Calculated properties

Formula	Symmetry	System	Theory	Result
corundum-type V2O3	R-3c	+2.4% uniaxial strain along [0001]	PBEsol+DMFT	electronic specific heat coefficient 74.60 mJ/(mol K²)
CaGa4Ir2Rh	R-3m	-	r2SCAN	energy above the ground-state hull 52 meV per atom; crystal binding energy relative to isolated atoms 4.75 eV per atom; density of states at the Fermi level 0.37 per eV per atom; γ_band 7.04 mJ/(mol K²); density ρ 9.99 g/cm^3; SOC-corrected formation energy -0.600 eV per atom